Calculated properties

formula; space group; system; functional; result; expt.
Ge1 Mg6 O8; Fm-3m; (001)-plane biaxial strain: -3%; HSE06; theoretical lowest direct bandgap 6.410 eV; -
In4Sn3O12; P1; electrons; HSE06 + SOC; "Seebeck coefficient at 300 K and a carrier concentration of 1e+18 cm⁻³ -296 μV K⁻¹; Seebeck coefficient at 300 K and a carrier concentration of 1e+19 cm⁻³ -122 μV K⁻¹; Seebeck coefficient at 300 K and a carrier concentration of 1e+20 cm⁻³ -31 μV K⁻¹"; -
Ir3 Nb1 O12 Rb2; C2; -; r2SCAN; "magnitude of the Nb quadrupole coupling constant 31.9 MHz; frequency of the uppermost Nb NQR line 5.23 MHz"; -
NaGaO2; Pnma; -; r²SCAN+rVV10; "density ρ 4.25 g/cm^3; cohesive energy Ec 4.54 eV/atom"; NaGaO2 (β-NaFeO2 type, Pna21): density = 3.91 g/cm³